First-principles data

r²SCAN run on Na3 O6 Rb2 Re1 (C2/m, monoclinic) finished: me* = 2.00 mₑ
r2SCAN+U run on Ac2 Co1 O6 Tl1 (P4mm, tetragonal) finished: me* = 1.50 mₑ